Calculated properties

According to DFT-PBEsol, InGaB2As4 in Cm (at 5 GPa) has an atomic volume of 17.9 Å^3/atom.

According to DFT (r2SCAN), Au3InSn2 in I4/mmm has an atomic volume of 23.0 Å^3/atom.

According to WC, trigonal Ca2MgS3 in P-3m1 has an atomic volume of 20.8 Å^3/atom.

According to LAK, gamma AlTi has an atomic volume of 16.5 Å^3/atom.